Computed values

At the r²SCAN level, tetragonal InZn2Rh5La2 (P4/mbm, tetragonal) shows an energy above hull of 52 meV/atom, a cohesive energy of 4.65 eV/atom, a states at Fermi level of 0.50 per eV per atom, an unenhanced Sommerfeld coefficient of 11.9 mJ/(mol K²) and a density of 9.68 g/cm³.

According to r2SCAN+rVV10, amorphous AlSiYON (20.4 at.% Al, 11.8 at.% Si, 7.1 at.% Y, 52.9 at.% O and 7.9 at.% N) (remark: a learned potential made the glass) has a vibrational entropy at 300 K of 1.76 k_B per atom and a zero-point energy of 91.0 meV/atom.